Computed values

compound & theory & remark & Φ$_{Bn}$ [eV] & Φ$_{Bp}$ [eV] \\
\hline
WGe2 on H-terminated diamond(110) & r2SCAN with HSE06 band edges & this method failed its lab check & 4.93 & 0.37 \\